Computed values

crystal & space group & system & functional & result \\
\hline
CoNiGeSi & Pmc21 & - & SevenNet-0 (machine-learned potential) & frequency of the lowest Γ-point optical mode (negative values denote imaginary frequencies) 105.4 cm^-1 \\
LuRhF6 & R-3 & - & r²SCAN & frequency of the lowest Γ-point optical mode (negative values denote imaginary frequencies) 122.8 cm^-1 \\
manganese aluminum boride MAB phase & Cmmm & uniaxial strain ε = +2% along [100] & PET-OMat-S (machine-learned potential) & frequency of the lowest Γ-point optical mode (negative values denote imaginary frequencies) 217.4 cm^-1 \\
KHI$_{2}$ & I4/mcm & - & PET-OMat-S (machine-learned potential) & frequency of the lowest Γ-point optical mode (negative values denote imaginary frequencies) 32.89 cm^-1 \\
Hf$_{5}$AlN$_{4}$ & I4/m & 6 GPa & GGA-PBEsol & frequency of the lowest Γ-point optical mode (negative values denote imaginary frequencies) 72.86 cm^-1 \\
TaRu$_{4}$Al$_{3}$ & P4/mmm & - & HISS & frequency of the lowest Γ-point optical mode (negative values denote imaginary frequencies) 152.5 cm^-1 \\
TiPtSTe$_{3}$ & Pm & - & r²SCAN+D3(BJ) & frequency of the lowest Γ-point optical mode (negative values denote imaginary frequencies) 75.85 cm^-1 \\
sodium aluminum molybdate (NaAlMo$_{2}$O$_{8}$) & P$\bar{3}$m1 & - & PET-MAD-S 1.6 (machine-learned potential) & frequency of the lowest Γ-point optical mode (negative values denote imaginary frequencies) 39.44 cm^-1 \\
CBrN & Pmmn & at 2 GPa & PET-OMat-S+D3(BJ) (machine-learned potential) & frequency of the lowest Γ-point optical mode (negative values denote imaginary frequencies) 64.62 cm^-1 \\
Mo$_{3}$SSe$_{4}$Te & Cm & -3.6% equibiaxial strain in (100) & rVV10 & frequency of the lowest Γ-point optical mode (negative values denote imaginary frequencies) 80.70 cm^-1 \\
Ti$_{2}$TaW$_{5}$ & C2/m & - & GGA-PBEsol & frequency of the lowest Γ-point optical mode (negative values denote imaginary frequencies) 132.5 cm^-1 \\
Ag$_{4}$Si & I$\bar{4}$2m & - & PET-OMat-S (machine-learned potential) & frequency of the lowest Γ-point optical mode (negative values denote imaginary frequencies) 47.39 cm^-1 \\
CsCuSe & Cmcm & uniaxial strain ε = +1.2% along [100] & LDA & frequency of the lowest Γ-point optical mode (negative values denote imaginary frequencies) 20.86 cm^-1 \\
CaNa$_{2}$SiSTe$_{3}$ & Cm & - & PET-OMat-S (machine-learned potential) & frequency of the lowest Γ-point optical mode (negative values denote imaginary frequencies) 45.74 cm^-1 \\
ordered Mg$_{0.75}$Zn$_{0.25}$Te & P$\bar{4}$3m & - & r²SCAN & frequency of the lowest Γ-point optical mode (negative values denote imaginary frequencies) 57.91 cm^-1 \\
CaZnSe$_{2}$ & R$\bar{3}$m & - & SG4 & frequency of the lowest Γ-point optical mode (negative values denote imaginary frequencies) 88.97 cm^-1 \\
La4PAsSb2 & P2/m & +1% uniaxial strain along [001], other dimensions held & r²SCAN & frequency of the lowest Γ-point optical mode (negative values denote imaginary frequencies) 69.70 cm^-1 \\
RuCuSn & P4/nmm & - & PET-MAD-S 1.6 (machine-learned potential) & frequency of the lowest Γ-point optical mode (negative values denote imaginary frequencies) 79.32 cm^-1 \\
B$_{7}$NP$_{6}$ & R3 & in the B$_{7}$NAs$_{6}$ lattice & GGA-PBEsol & frequency of the lowest Γ-point optical mode (negative values denote imaginary frequencies) 289.4 cm^-1; average electronic part of the relative permittivity 9.301; polarization-averaged long-wavelength refractive index 3.050; birefringence (n$_{e}$ − n$_{o}$) 0.007 \\
wolframite-type indium tantalate & - & - & HSE & frequency of the lowest Γ-point optical mode (negative values denote imaginary frequencies) 109.4 cm^-1 \\
SrPb$_{2}$Bi & P4/mmm & -0.8% equibiaxial strain in (110) & GGA-PBEsol & frequency of the lowest Γ-point optical mode (negative values denote imaginary frequencies) 39.12 cm^-1 \\
FrCsAt2 & P4/mmm & -0.8% biaxial strain in the (001) plane & r²SCAN & frequency of the lowest Γ-point optical mode (negative values denote imaginary frequencies) 30.37 cm^-1; average electronic part of the relative permittivity 3.476; polarization-averaged long-wavelength refractive index 1.864; birefringence (n$_{e}$ − n$_{o}$) 0.001 \\
SrAlGaB2O7 & R3 & -3% biaxial strain in the (0001) plane & MACE-MPA-0 (machine-learned potential) & frequency of the lowest Γ-point optical mode (negative values denote imaginary frequencies) -34.08 cm^-1 \\
Mg$_{2}$Zn$_{2}$STe$_{3}$ & Pmm2 & in the Mg$_{2}$Cd$_{2}$STe$_{3}$ lattice & PBEsol0+SOC & frequency of the lowest Γ-point optical mode (negative values denote imaginary frequencies) 34.79 cm^-1 \\